Crystal	Symmetry	System	Functional	Remark	Result
monoclinic Cs2PuI4Cl2	C2/m, monoclinic	-	r2SCAN+rVV10	-	E_hull 20 meV per atom; cohesive energy per atom 3.28 eV/atom; crystallographic density D_x 4.92 g/cm^3; formation energy with SOC -1.766 eV/atom
CuAsO3	R-3	holes	r2SCAN with spin–orbit coupling	The undoped crystal's own electrons and holes change the coefficient by 10 μV/K or more up to 10²¹ per cm³ at 300 K, up to 10²¹ at 600 K and up to 10²¹ at 900 K, and the second set's often at heavier doping and lower temperature too. Those values, of which some even have their sign reversed, hang on the overlap, and on giving electrons and holes the same relaxation time. r2SCAN can close a real gap. HSE06 gives these bands a gap of 0.80 eV; The holes are so heavy that they may hop rather than move in bands, which the calculation assumes	Seebeck coefficient (1e+18 cm⁻³ doping, 600 K) -60 uV/K; Seebeck coefficient (1e+19 cm⁻³ doping, 600 K) -60 uV/K; Seebeck coefficient (1e+20 cm⁻³ doping, 600 K) -60 uV/K; Seebeck coefficient (1e+21 cm⁻³ doping, 600 K) -46 uV/K
trigonal HgBiAs	P3m1, trigonal	-	r2SCAN meta-GGA	-	volume 29 A^3/atom
rhombohedral BiGaO3	R3c, rhombohedral	-	PET-OMAD-S (machine-learned potential)	-	bulk modulus B 119 GPa
Pm-3m HoHg(100) on Fm-3m Fe3Si(100)	-	-	r2SCAN+rVV10	-	work per unit area to separate the interface into two free surfaces 3.31 J m-2; d_min (film–substrate) 2.61 Å; contact potential difference -0.82 eV
monoclinic Y2HfTaN4	P2/m, monoclinic	-	r2SCAN meta-GGA	-	elastic modulus c11 440 GPa; elastic modulus c12 121 GPa; elastic modulus c13 143 GPa; elastic modulus c22 439 GPa; elastic modulus c23 147 GPa; elastic modulus c33 438 GPa
monoclinic Na2LaNdTe4	Cm, monoclinic	(0 0 1) facet	r2SCAN meta-GGA	-	surface formation energy 0.4 J m-2
triclinic Ag2Al3	P-1, triclinic	-	r2SCAN meta-GGA	-	Drude plasma energy ħΩ_p 7.31 eV; square root of the mean-square Fermi velocity 10.3 ×10⁵ m/s; resistivity–mean free path product (ρλ) 9.91 ×10⁻¹⁶ Ω m²; minimum plasma frequency 6.93 eV; largest intraband plasma frequency 7.94 eV; ρλ along the most favorable axis 8.61 ×10⁻¹⁶ Ω m²
tetragonal LaAgGa6	P4/mmm, tetragonal	-	r2SCAN meta-GGA	-	formation energy -0.4 eV/atom
melt-quenched amorphous Ni67Ca16W5P12	-	-	r2SCAN meta-GGA	a learned potential made the glass	resistivity ρ at 300 K (Kubo-Greenwood) 186 micro-ohm cm
monoclinic Mg2Pd3O8	C2/m, monoclinic	-	r2SCAN meta-GGA	-	Bader partial charge averaged over Mg sites 1.76 e; Bader partial charge averaged over Pd sites 1.50 e; Bader partial charge averaged over O sites -1.00 e
BaGeS2	P21/c	at 600 K	r2SCAN+rVV10	-	lattice thermal conductivity along the a axis within a single 100 nm grain 0.61 W/m-K; intragrain lattice thermal conductivity along b for a grain size of 100 nm 0.36 W/m-K; c-axis κ_ph within one 100 nm crystallite 0.63 W/m-K
rhombohedral Sr3P2O8(0001) with a cubic ZrMo2(111) overlayer	-	-	r2SCAN+rVV10	-	d_min (film–substrate) 2.35 Å; dipole-induced potential shift at the interface 4.44 eV
orthorhombic Pu2NCl3	Iba2, orthorhombic	-	r2SCAN+U	-	net spin moment 0.0 μB per atom
tetragonal Sr2Cu4BiAs3	P-4m2, tetragonal	-	r2SCAN meta-GGA	-	zz component of the Sr electric-field-gradient tensor in its principal axis system 2.18 ×10²¹ V/m²; η of the EFG at Sr 0.04; absolute value of the nuclear quadrupole coupling constant of strontium 16.1 MHz; frequency of the uppermost Sr NQR line 2.68 MHz; zz component of the Bi electric-field-gradient tensor in its principal axis system -73.0 ×10²¹ V/m²; η of the EFG at Bi 0.00
monoclinic Ga2Ge2O7	P21/c, monoclinic	n-type conduction	r2SCAN with spin–orbit coupling	-	Seebeck coefficient (1e+18 cm⁻³ doping, 900 K) -489 uV/K; Seebeck coefficient (1e+19 cm⁻³ doping, 900 K) -294 uV/K; Seebeck coefficient (1e+20 cm⁻³ doping, 900 K) -123 uV/K